DFT results

We ran DFT-r2SCAN on monoclinic Ca3Ga2Ge4O14 in C2 and found that its electrons per atom (filled shells, Ge 4p) is 1.0, its band centre from the valence band top (filled shells, Ge 4p) is -3.93 eV, its electrons per atom (filled shells, O 2p) is 5.1 and its band centre from the valence band top (filled shells, O 2p) is -2.16 eV.
When orthorhombic SbBrF8 in Pcca is calculated with r2SCAN+rVV10, the electrons per atom (filled shells, F 2p) is 5.5 and the band centre from the valence band top (filled shells, F 2p) is -3.03 eV.
We ran DFT-r2SCAN on tetragonal Sc2AgGa2 in P4/mbm and found that its electrons per atom (filled shells, Ga 4p) is 2.6 and its band centre from the Fermi level (filled shells, Ga 4p) is -2.48 eV.
When orthorhombic Y2CuGa3 in Pmm2 is calculated with DFT-r2SCAN, the electrons per atom (filled shells, Ga 4p) is 2.4 and the band centre from the Fermi level (filled shells, Ga 4p) is -2.62 eV.
We ran DFT-r2SCAN on orthorhombic Ca2ZnWN4 in Pmn2_1 and found that its electrons per atom (filled shells, Zn 3d) is 10, its band centre from the valence band top (filled shells, Zn 3d) is -5.45 eV, its electrons per atom (filled shells, W 5d) is 3.6, its band centre from the valence band top (filled shells, W 5d) is -3.23 eV, its electrons per atom (filled shells, N 2p) is 4.5 and its band centre from the valence band top (filled shells, N 2p) is -1.93 eV.
When monoclinic Zr2Ni2Ge in C2/c is calculated with DFT-r2SCAN, the electrons per atom (filled shells, Zr 4d) is 3.1, the band centre from the Fermi level (filled shells, Zr 4d) is -2.15 eV, the electrons per atom (filled shells, Ni 3d) is 8.8, the band centre from the Fermi level (filled shells, Ni 3d) is -2.37 eV, the electrons per atom (filled shells, Ge 4s) is 1.4 and the band centre from the Fermi level (filled shells, Ge 4s) is -9.54 eV.
We ran r2SCAN+U on orthorhombic CsMn2V2O7Cl in Pma2 and found that its electrons per atom (filled shells, O 2p) is 4.9, its band centre from the valence band top (filled shells, O 2p) is -3.66 eV, its electrons per atom (filled shells, Cl 3p) is 5.7 and its band centre from the valence band top (filled shells, Cl 3p) is -2.82 eV.
We ran DFT-r2SCAN on tetragonal Sc2Pt2In in P4/mbm and found that its electrons per atom (filled shells, Sc 3d) is 1.8, its band centre from the Fermi level (filled shells, Sc 3d) is -2.62 eV, its electrons per atom (filled shells, Pt 5d) is 9.0, its band centre from the Fermi level (filled shells, Pt 5d) is -3.55 eV, its electrons per atom (filled shells, In 5s) is 1.2 and its band centre from the Fermi level (filled shells, In 5s) is -5.87 eV.
When tetragonal Zr2Ag in I4/mmm is calculated with DFT-r2SCAN, the electrons per atom (filled shells, Zr 4d) is 3.1, the band centre from the Fermi level (filled shells, Zr 4d) is -1.63 eV, the electrons per atom (filled shells, Ag 4d) is 9.7 and the band centre from the Fermi level (filled shells, Ag 4d) is -5.47 eV.
When rhombohedral NaTbSe2 in R-3m is calculated with r2SCAN+rVV10, the electrons per atom (filled shells, Tb 5d) is 1.8, the electrons per atom (filled shells, Se 4p) is 4.9 and the band centre from the valence band top (filled shells, Se 4p) is -1.68 eV.
When RuRhAl2 in P4/mmm is calculated with DFT-r2SCAN, the electrons per atom (filled shells, Ru 4d) is 7.7, the band centre from the Fermi level (filled shells, Ru 4d) is -2.04 eV, the electrons per atom (filled shells, Rh 4d) is 8.5, the band centre from the Fermi level (filled shells, Rh 4d) is -2.82 eV, the electrons per atom (filled shells, Al 3p) is 2.0 and the band centre from the Fermi level (filled shells, Al 3p) is -3.88 eV.
When trigonal Cs3Hg2CdBr9 in P-3m1 is calculated with r2SCAN+rVV10, the electrons per atom (filled shells, Cs 5p) is 6.0, the band centre from the Fermi level (filled shells, Cs 5p) is -6.96 eV, the electrons per atom (filled shells, Hg 5d) is 10, the band centre from the Fermi level (filled shells, Hg 5d) is -6.00 eV, the electrons per atom (filled shells, Cd 4d) is 10 and the band centre from the Fermi level (filled shells, Cd 4d) is -7.72 eV.
When triclinic Sc3ZrMn8 in P1 is calculated with DFT-r2SCAN, the electrons per atom (filled shells, Sc 3d) is 1.9, the band centre from the Fermi level (filled shells, Sc 3d) is -1.45 eV, the electrons per atom (filled shells, Zr 4d) is 3.3, the band centre from the Fermi level (filled shells, Zr 4d) is -1.64 eV, the electrons per atom (filled shells, Mn 3d) is 5.6 and the band centre from the Fermi level (filled shells, Mn 3d) is -2.87 eV.
When MnAlW2O8 in P-1 is calculated with r2SCAN+U, the electrons per atom (filled shells, O 2p) is 5.0 and the band centre from the valence band top (filled shells, O 2p) is -4.91 eV.
We ran DFT-r2SCAN on cubic TiRhPdIn in F-43m and found that its electrons per atom (filled shells, In 5s) is 1.1, its band centre from the Fermi level (filled shells, In 5s) is -6.78 eV, its electrons per atom (filled shells, In 5p) is 2.4 and its band centre from the Fermi level (filled shells, In 5p) is -3.51 eV.
We ran DFT-r2SCAN on orthorhombic K3La(BO3)2 in Pnnm and found that its electrons per atom (filled shells, K 3p) is 6.0, its band centre from the valence band top (filled shells, K 3p) is -12.61 eV, its electrons per atom (filled shells, La 5d) is 1.2, its band centre from the valence band top (filled shells, La 5d) is -3.11 eV, its electrons per atom (filled shells, La 4f) is 0.2 and its band centre from the valence band top (filled shells, La 4f) is -2.10 eV.